Calculated properties

According to r2SCAN, amorphous Co57Cr30B13 (remark: a learned potential made the glass) has a density of 7.768 g/cm^3, an average coordination number of 12.265, a mean nearest-neighbour bond distance of 2.493 Å and a ΔEf of 0.195 eV per atom.

According to r2SCAN with HSE06 band edges, a substitutional Fe impurity at the Mg site in Mg₂Ge₃O₈ (C2/m) has a number of unpaired electrons in the +2 charge state of 4, a number of unpaired electrons in the +1 charge state of 5 and a number of unpaired electrons in the 0 charge state of 4.

At the PBEsol level, the (105) facet of Ni₂Pd₃ (P4/nmm) shows a surface energy per unit area of 1.85 J/m2.

At the r2SCAN level, Y₁₀NiAl₃ (P6₃/mmc) shows an average Bader charge of Ni of -2.81 e and an average Bader charge of Al of -2.07 e.

At the r2SCAN level, BaZnS₂ (Pnma) shows a band gap Eg neglecting spin-orbit coupling (r2SCAN) of 2.22 eV.

At the LDA+SOC level, the (100) facet of SrMnPdAs₂ (I4̄m2) (4.2 Å thin film) shows a maximum local spin moment of 3.088 μB and a maximum magnitude of the site-projected orbital moment of 0.015 μB.

According to SevenNet-l3i5 (machine-learned potential), Ti₆InSn (Pm3̄) has a longitudinal wave speed cL in a polycrystal of 5.040 km/s, a polycrystalline transverse sound velocity of 2.075 km/s and a Debye temperature derived from elastic moduli of 266.7 K.

According to r2SCAN+U (U by linear response), double perovskite Cs₂KAgF₆ (element: Ag) has a r²SCAN+U bandgap Eg (U from r²SCAN linear response, no V) of 2.14 eV.

According to r2SCAN+rVV10, Ba₃As₄ (Fdd2) has an n-type DOS effective mass of 0.83 mₑ, a conduction-band effective DOS at 300 K of 1.9e+19 cm⁻³, an energy separation to the next conduction band of 0.04 eV, a hole effective mass of 1.0 mₑ, a density-of-states mass md* for holes of 0.98 mₑ and an effective density of states at the valence band edge at 300 K of 2.5e+19 cm⁻³.

According to HSE06, a Ta-on-Sc antisite in wolframite-type ScTaO₄ (remark: further charges may be stable) has a luminescence band width at 300 K for capture of a hole by the defect with charge +1 of 0.69 eV.

At the the Boltzmann equation for a metal (r2SCAN, scaled by Ziman's formula, with PBEsol's spin-orbit correction) level, Ta₂CSe₂ (P3̄m1) (spin-orbit: if heavy) shows a phonon-limited resistivity at 77 K from the Ziman formula (r2SCAN, including any spin-orbit correction) of 8.98 uOhm cm.

At the r2SCAN level, Y₂MgCu₃Ge₄ (P4̄m2) shows an absorptive part of the interband relative permittivity at 0.5 eV of 38, an absorptive part of the interband relative permittivity at 0.75 eV of 23, an absorptive part of the interband relative permittivity at 1 eV of 21, an absorptive part of the interband relative permittivity at 1.25 eV of 21, an absorptive part of the interband relative permittivity at 1.5 eV of 22 and an absorptive part of the interband relative permittivity at 2 eV of 21.

According to r2SCAN, AuCrSnSe₃ (Cmcm) has a root mean square displacement (RMSD) of Sn along the crystallographic a axis at 298 K of 0.108 Å, a b-axis RMS displacement of Sn at 298 K of 0.127 Å, an rms thermal displacement of Sn atoms parallel to c at 298 K of 0.143 Å, a root mean square displacement (RMSD) of Se along the crystallographic a axis at 298 K of 0.098 Å, a b-axis RMS displacement of Se at 298 K of 0.116 Å and an rms thermal displacement of Se atoms parallel to c at 298 K of 0.087 Å.

According to r2SCAN + spin-orbit coupling, electrons in LiOH·H₂O (C2/m) has a largest ratio of power factor to scattering time at 300 K of 3.1 ×10¹⁰ W/(m K² s), a largest ratio of power factor to scattering time at 600 K of 8.7 ×10¹⁰ W/(m K² s) and a largest ratio of power factor to scattering time at 900 K of 16 ×10¹⁰ W/(m K² s).

According to PBE0, Mg2Zn3SSe4 (R3m) has a calculated minimum direct band gap of 3.301 eV, a Voigt–Reuss–Hill shear modulus of 23.40 GPa, a Young's modulus (Voigt–Reuss–Hill average) of 61.93 GPa, a C11 of 95.86 GPa, a C12 of 41.06 GPa and a C13 of 35.82 GPa.

According to r2SCAN, PbPa₂O₇ (R3̄m) has a Pa–O nearest-neighbor distance of 2.09 Å and a Pb–O nearest-neighbor distance of 2.30 Å.